DFT results

Fm-3m Al(100) on I-42m Cu2CdGeTe4(001) was studied in r2SCAN+rVV10 (remark: this method failed a lab check: work of separation), where its work of separation (WoS) equals 0.955 J/m².

Within r2SCAN+rVV10, Li(110) grown on Ti3Se4(10-10) is found to have a work of separation (WoS) of 1.57 J/m², a minimum atom–atom distance between film and substrate of 2.51 Å and a contact potential across the interface of -1.43 eV.

ScSb(100) grown on LiI(100) was studied in r2SCAN+rVV10 (remark: this method failed a lab check: work of separation), where its work of separation (WoS) equals 0.683 J/m².

Within r2SCAN+rVV10, BaGeF6(10-10) grown on monoclinic HfZrO4(001) [ferroelectric hafnia (100)] is found to have a work of separation (WoS) of 0.653 J/m², a minimum atom–atom distance between film and substrate of 2.30 Å and an interfacial dipole shift of -0.688 eV.

Within r2SCAN+rVV10, Fm-3m Pt(100) on Pm-3m BaMoO3(100) is found to have a work of separation (WoS) of 2.33 J/m², a minimum atom–atom distance between film and substrate of 2.19 Å and a contact potential across the interface of 2.53 eV.

Within r2SCAN+rVV10, ZrN(100) grown on TaN(10-10) (P-6m2) is found to have a work of separation (WoS) of 2.13 J/m², a minimum atom–atom distance between film and substrate of 2.29 Å and a contact potential across the interface of -3.26 eV.

Within r2SCAN+rVV10, Co(0001) bonded to BeO(10−10) (remark: this method failed a lab check: a work of adhesion's change between two substrates) is found to have an interfacial cleavage energy of 0.86 J/m², a work of adhesion (lesser of the work of separation and twice the metal surface energy) of 0.86 J/m² and a wetting angle of 132 degrees.

Fm-3m YSb(100) on Fm-3m TmN(100) was studied in r2SCAN+rVV10 (remark: this method failed a lab check: work of separation), where its work of separation (WoS) equals 0.74 J/m².

Within r2SCAN+rVV10, Zr(10-10) grown on MnIr(101) is found to have a work of separation (WoS) of 4.54 J/m², a minimum atom–atom distance between film and substrate of 2.52 Å and a contact potential across the interface of -1.17 eV.

ScAl3(110) grown on HgF2(110) was studied in r2SCAN+rVV10 (remark: this method failed a lab check: work of separation), where its work of separation (WoS) equals 4.06 J/m².

InSb(110) grown on CuInS2(110) was studied in r2SCAN+rVV10, where its work of separation (WoS) equals 0.549 J/m², its minimum atom–atom distance between film and substrate equals 2.58 Å and its interfacial dipole shift equals -0.339 eV.

Within r2SCAN+rVV10, P42/mnm RuO2(110) on R-3m SrNiF6(11-20) (remark: this method failed a lab check: work of separation) is found to have a work of separation (WoS) of 0.72 J/m².

Within r2SCAN+rVV10, P41212 TeO2(101) on Fddd RuAl2(111), fit 3 is found to have a work of separation (WoS) of 2.75 J/m², a minimum atom–atom distance between film and substrate of 1.78 Å and an interfacial dipole shift of -0.0226 eV.

CaO(100) grown on CdCN2(01-12) was studied in r2SCAN+rVV10, where its work of separation (WoS) equals 0.975 J/m², its minimum atom–atom distance between film and substrate equals 2.35 Å and its interfacial dipole shift equals -1.15 eV.

Ag(111) grown on TbHg(111) was studied in r2SCAN+rVV10, where its work of separation (WoS) equals 1.98 J/m², its minimum atom–atom distance between film and substrate equals 2.71 Å and its contact potential across the interface equals 0.62 eV.

Within r2SCAN+rVV10, TaTe2(20-1) grown on ScCl3(0001) (remark: this method failed a lab check: work of separation) is found to have a work of separation (WoS) of 0.23 J/m².